First-principles data

crystal  space group  theory  result
K$_{5}$Te$_{3}$  I4/m  PBE  mass per unit volume 3.08 g/cm3; formation energy with respect to competing phases 14 meV per atom; E$_{coh}$ 2.42 eV per atom
TaVC  Pca21  r2SCAN  mass per unit volume 10.95 g/cm3; formation energy with respect to competing phases 71 meV per atom; E$_{coh}$ 7.31 eV per atom; total density of states (TDOS) at E$_{F}$ 0.41 per eV per atom
P$_{2}$S$_{8}$  Cc  r²SCAN+D4  mass per unit volume 2.17 g/cm3; formation energy with respect to competing phases 90 meV per atom
FeNF3  I41md  r²SCAN+U  mass per unit volume 3.00 g/cm3